Simulation summary

Formula, Space group, Functional, Mean Grüneisen parameter at 300 K by r2SCAN, Thermal pressure coefficient at 300 K by r2SCAN [MPa/K], Thermal expansion along a at 300 K by r2SCAN [10⁻⁶/K], Thermal expansion along b at 300 K by r2SCAN [10⁻⁶/K], Thermal expansion along c at 300 K by r2SCAN [10⁻⁶/K], experimental value
hexagonal Cu3Sn, P63/mmc, "r²SCAN, quasi-harmonic to first order", 2.40, 6.83, 21.0, 21.0, 15.4, "Cu3Sn (orthorhombic, Cmcm): linear thermal expansion coefficient 19 10⁻⁶/K (298 to 333 K)"